compound, space group, functional, remark, result
IrCo3, "C2/m, #12", DFT-PBEsol, -, volume of the conventional unit cell 91.23 Å³; number of atoms in the cell 8
NaFeMo2O8, C2/m, r2SCAN+U, -, volume of the conventional unit cell (Z = 2) 348.7 Å³
Mg6CdHgF16, "C2/m, #12", DFT-r2SCAN, -, volume of the conventional unit cell 574.3 Å³; number of formula units Z 2
Ti3B2O, "Immm, #71", SevenNet-0 (machine-learned potential), -, volume of the conventional unit cell (Z = 2) 130.4 Å³; volume per atom 10.87 Å³
CsSrSb, "P4/nmm, #129", optB88-vdW, -, volume of the conventional unit cell (Z = 2) 281.9 Å³; volume per atom 46.99 Å³
Ag2Cd5In4Se12, "I-4, #82", r2SCAN+rVV10, -, volume of the conventional unit cell 1300 Å³; number of atoms in the cell 46
Nb4Ga2BC, P-31m, DFT-r2SCAN, -, volume of the conventional unit cell (Z = 3) 354.2 Å³
SrMn2Bi2, "P-3m1, #164", DFT-HSE06, not the ground state, volume of the conventional unit cell (5 atoms) 157.0 Å³
HfVGe2, P4/mmm, SevenNet-0 (machine-learned potential), not the ground state, volume of the conventional unit cell 73.03 Å³; number of formula units Z 1; volume per atom 18.26 Å³
Ni3PdSn3, Cm, DFT-PBEsol, -, volume of the conventional unit cell 228.0 Å³; number of atoms in the cell 14
La3Si2, "Immm, #71", DFT-r2SCAN, -, volume of the conventional unit cell 280.2 Å³; number of atoms in the cell 10; volume per atom 28.02 Å³
HfTi2ZrSi4, "Pmmm, #47", PET-OMAD-S (machine-learned potential), -, volume of the conventional unit cell 125.7 Å³; number of atoms in the cell 8